First-principles data

We ran DFT (r2SCAN) on a dilute Al solute in CaAuIn2 [Cmcm] (remark: it replaces In) and found that its heat of solution at saturation is 0.20 eV and its change of volume is -6.4 Å³ per solute atom.

We ran DFT (r2SCAN) on a dilute Pt solute in 211 MAX phase Cr2AlC (remark: it replaces Al) and found that its heat of solution at saturation is 1.36 eV and its change of volume is 2.1 Å³ per solute atom.

When a dilute Cu solute in Ti3VN4 [Pm-3m] is calculated with DFT (r2SCAN) (remark: it replaces V), the heat of solution at saturation is 1.62 eV and the change of volume is 0.2 Å³ per solute atom.

When a dilute Si solute in omega-WB2 is calculated with DFT (r2SCAN) (remark: it replaces B), the heat of solution at saturation is 1.72 eV and the change of volume is 7.1 Å³ per solute atom.

When a dilute Mg solute in TbAgPb [P63mc] is calculated with DFT (r2SCAN) (remark: it replaces Tb), the heat of solution at saturation is 0.44 eV and the change of volume is -3.2 Å³ per solute atom.